* Y2ZrFe9 (R-3m): r2SCAN total magnetic moment 18.91 μB per formula unit
* RbCu3O2 (P-3m1): PBE total magnetic moment 0.00 μB per formula unit
* BaIn2C2 (P-3m1): r2SCAN net moment 0.00 μB/formula unit
* BaHfTi2N4 (P4/nmm): PBEsol total magnetic moment 0.00 μB per formula unit
* SrCa2Ti2O7 (Cmc21): r2SCAN magnetic moment 0.00 μB/formula unit
* Rb2YBiS4 (P2/m): r²SCAN+rVV10 total magnetization per formula unit 0.00 Bohr magnetons
* half-Heusler LiMgBi (F-43m): r²SCAN+rVV10 magnetic moment 0.00 μB/formula unit
* Cs2KSb (F-43m): r2SCAN magnetic moment per formula unit 0.00 μB
* Li6MgZnP (P3m1): r2SCAN magnetic moment 0.00 μB per formula unit
* Zr4Co7Cu (R-3m): r2SCAN magnetic moment 6.71 μB per formula unit
* MgCoCrS4 (Imma): r2SCAN magnetic moment 0.00 μB/formula unit
* ZrCoH2 (Cmcm): r2SCAN total spin moment 0.00 μB/formula unit
* LaVI5O16 (P21/c): PBEsol magnetic moment 1.00 μB per formula unit
* La2MnCrO6 (P-1): r²SCAN+U magnetic moment 0.00 μB per formula unit
* Cd3ZnS4 (P63mc): r²SCAN+rVV10 magnetic moment 0.00 μB/formula unit
* FeCrO3 (C2/m): r²SCAN+U total magnetization per formula unit 0.00 Bohr magnetons
* Sr2ZnTeO6 (I4/m): r2SCAN magnetic moment 0.00 μB per formula unit
* Yb2LuBiO6 (P21/c): r2SCAN total magnetic moment 0.00 μB per formula unit
* Ca6Nb2S11 (P-3): r2SCAN net magnetic moment 0.00 μB/formula unit
* Nb5N6 (P63/mcm): r2SCAN total magnetization per formula unit 0.00 Bohr magnetons
* Pt5Cu4Sb (P4/m): r2SCAN net moment 0.00 μB/formula unit
* Li4CuTeO6 (C2/m): r2SCAN total spin moment 0.00 μB/formula unit
* Fe3Co4Ni2Si3 (P-3m1): RPBE (remark: another spin order may be lower) net magnetic moment 13.91 μB per formula unit
* TlIn18Sb5S36 (Pm): HSEsol total spin moment 0.00 μB/formula unit